Calculations on CH3Cl (space group Cmc21) with PET-OMat-S+D3(BJ) (machine-learned potential) yield a volume of 12 A^3/atom.
With r2SCAN with HSE06 band edges, we obtain for a native N interstitial in ordered Ga0.25Al0.75N (space group Cm) a (+3/+2) thermodynamic transition level below the conduction band edge of 4.69 eV, a (+2/+1) thermodynamic transition level above the valence band edge of 0.66 eV, a (+2/+1) thermodynamic transition level below the conduction band edge of 4.23 eV, an acceptor ionization energy (0/-1) of 2.59 eV and a (0/-1) thermodynamic transition level below the conduction band edge of 2.30 eV.
With DFT-r2SCAN, we obtain for Ca2RuPdSn4 (space group Amm2) an incompressibility of 72 GPa.
Calculations on Cs3Cd2Br3Cl4 (space group Immm) with DFT-HSE06 yield a calculated minimum vertical gap between the valence and conduction bands of 3.47 eV and a calculated E_gap with SO coupling of 3.03 eV.
With DFT-PBEsol, we obtain for RhCoP (space group P4/nmm) a mean density of states in a window of roughly ±0.2 eV centred on E_F of 0.776 states/eV per atom, a G_VRH of 93.68 GPa, a Young's modulus (Voigt–Reuss–Hill average) of 251.0 GPa, an elastic tensor component C11 of 350.7 GPa, an elastic tensor component C12 of 189.5 GPa and an elastic tensor component C13 of 200.9 GPa.
Calculations on Fe14CoZn (space group Cmmm) with r2SCAN + SOC yield a MAE density of 0.22 MJ/m³, an E_MAE of 0.017 meV per magnetic atom, a μ₀H_K of 0.23 T, a magnetic hardness parameter κ of 0.22, a BH_max limit of 394 kJ/m³ and a μ₀M_spin of 2.38 T.
Measurements on AlN (P63mc) find a band gap of 6.3 eV (hexagonal). With B1WC, we obtain for AlN a calculated band-gap energy of 5.5 eV.
Calculations on Zr4InC2Se (space group P-6m2) with DFT-r2SCAN yield an avg. Bader charge (Zr) of 1.68 e, an avg. Bader charge (In) of -0.96 e, an avg. Bader charge (C) of -2.24 e and an avg. Bader charge (Se) of -1.30 e.
Calculations on the (10-1) surface of Sc4GeAs2Se (space group P2/m) (ending in Sc2GeAs over Sc2AsSe and, on the other side, ending in Sc2AsSe over Sc2GeAs) with DFT-r2SCAN yield an average surface energy of 0.73 J/m^2 and a directionally averaged mean tensile surface stress f of 1.7 N/m.
With r2SCANh, we obtain for TiPoO4 (space group Cmc21) a net magnetic moment μ of 0.0 μB per atom.
Calculations on ZnCoO3 (space group C2/c) (evaluated at temperature T = 300 K) with r2SCAN+U yield a median mean free path of heat carriers of 110 nm, a v_median of heat-carrying phonons of 3.4 km/s and a median τ of heat-carrying phonons of 27 ps.
With optB88-vdW, we obtain for YC (space group C2/m) a mean density of states in a window of roughly ±0.4 eV centred on E_F of 0.548 states/eV per atom.